Computed values

compound, symmetry, functional, result
rubidium samarium actinium telluride (Rb2SmAcTe4), P2/m, r²SCAN+rVV10, dNN(Sm–Te) 3.17 Å; dNN(Ac–Te) 3.31 Å; dNN(Rb–Te) 3.60 Å
intermetallic Ag5InGa2, Immm, r2SCAN meta-GGA, dNN(Ag–Ga) 2.65 Å; minimum In–In interatomic distance 2.97 Å
InBrF2, C2/m, r²SCAN+rVV10, dNN(In–F) 2.11 Å; dNN(In–Br) 2.62 Å
FrSbS2, C2/c, r²SCAN+rVV10, dNN(Sb–S) 2.43 Å; dNN(Fr–S) 3.58 Å
C7H14ClN10O6Sm, P-1, r²SCAN+rVV10, dNN(O–H) 0.98 Å; dNN(N–H) 1.02 Å; dNN(C–H) 1.09 Å; dNN(C–O) 1.25 Å; minimum N–N interatomic distance 1.28 Å; dNN(C–N) 1.33 Å
La2NiPt3In2, P3m1, r2SCAN meta-GGA, dNN(Ni–In) 2.68 Å; dNN(Pt–In) 2.73 Å; dNN(La–Ni) 2.86 Å; dNN(La–Pt) 2.98 Å
barium tin sulfide (BaSnS3), Pnma, r²SCAN+rVV10, dNN(Sn–S) 2.45 Å; dNN(Ba–S) 3.17 Å
C5H6ClN3O, Pnma, r²SCAN+rVV10, dNN(C–H) 1.09 Å; dNN(C–N) 1.31 Å; dNN(C–O) 1.31 Å; dNN(C–Cl) 1.73 Å